When AgAlSi3O8 in P-1, No. 2 is calculated with HSE06, the unit cell volume (Z = 2) is 345.8 Å³. When MgYAg2 in P4/mmm, No. 123 is calculated with MACE-MPA-0 (machine-learned potential), the unit cell volume (Z = 1) is 85.72 Å³. When Au4SiO4 in P4_2/nmc, No. 137 is calculated with r2SCAN, the unit cell volume is 341.6 Å³ and the number of atoms in the cell is 18. When AlIn2Ga3As2Sb4 in C222, No. 21 is calculated with HSE12s, the unit cell volume is 552.5 Å³ and the number of formula units Z is 2. We ran PET-OMAD-S (machine-learned potential) on Au3InSb2 in I4/mmm, No. 139 and found that its unit cell volume (12 atoms) is 270.5 Å³. We ran rigid-ion Morse (force field) on ZrTiO4 in Pmc21 and found that its unit cell volume (12 atoms) is 227.7 Å³ and its volume per atom is 18.97 Å³. We ran r²SCAN+D4 on MgHg4Te5 in R3m, No. 160 and found that its unit cell volume (hexagonal axes) is 1041 Å³ and its number of formula units Z is 3. We ran PBEsol on CsMnInCl6 in P312 and found that its unit cell volume is 285.9 Å³ and its number of formula units Z is 1. We ran HSE06 on strontium titanate (SrTiO3) in R-3c, No. 167 and found that its unit cell volume (hexagonal axes, 30 atoms) is 354.3 Å³. We ran r2SCAN on K5Cu4O9 in Immm, No. 71 and found that its unit cell volume (Z = 2) is 639.7 Å³. When orthorhombic strontium plumbate is calculated with BEEF-vdW, the unit cell volume (Z = 4) is 312.8 Å³ and the volume per atom is 15.64 Å³. We ran r²SCAN+U on Ac4NiMn3O12 in P4/mnc and found that its unit cell volume (Z = 2) is 494.8 Å³. When Nb3N5 in Cmcm, No. 63 is calculated with PBE, the unit cell volume (Z = 4) is 412.6 Å³ and the volume per atom is 12.89 Å³. We ran r2SCAN on Zr2Al in Cmmm and found that its unit cell volume is 616.2 Å³, its number of atoms in the cell is 30 and its volume per atom is 20.54 Å³. When MgAg2SnTe3Se in Ama2, No. 40 is calculated with PET-OMat-S (machine-learned potential), the unit cell volume (Z = 4) is 1050 Å³. We ran PBEsol on Nb3AsN in Pm-3m, No. 221 and found that its unit cell volume is 73.15 Å³ and its number of formula units Z is 1.